Simulation summary

Q: What does r2SCAN give for SC16 CuCl?
A: The average second-order on-site IFC of Cu atoms is 45 N/m and the average second-order on-site IFC of Cl atoms is 82 N/m.